| Crystal | Space group | Method | Remark | Highest Γ-point phonon frequency [cm^-1] |
|---|---|---|---|---|
| Ti3Co4Zn intermetallic | R-3m, rhombohedral | MACE-MPA-0 (machine-learned potential) | without LO-TO splitting | 285 |